Sc₂S₂Se [#119] by PBE -> conventional cell volume (Z = 2) 244.5 Å³, volume per atom 24.45 Å³
NbPd₂Au [#6] by r2SCAN -> unit cell volume (Z = 2) 127.5 Å³, volume per atom 15.94 Å³
KBO2 [R-3c] by r2SCAN -> volume of the conventional unit cell (hexagonal axes, Z = 18) 1020 Å³, volume per atom 14.16 Å³
B2 IrAl [#221] by rSCAN -> conventional cell volume 26.83 Å³, number of atoms in the cell 2, volume per atom 13.41 Å³
Sr₃S₂Se [#164] by LDA -> unit cell volume (Z = 1) 160.1 Å³
Sc₄In₂O₉ [#165] by HSE06 -> unit cell volume (30 atoms) 360.0 Å³
Hf₃B₅C [#189] by r2SCAN -> unit cell volume 87.03 Å³, number of formula units Z 1, volume per atom 9.670 Å³
Fe₃CoPdNi₃ [#25] by EAM (force field) -> volume of the unit cell (Z = 1) 94.52 Å³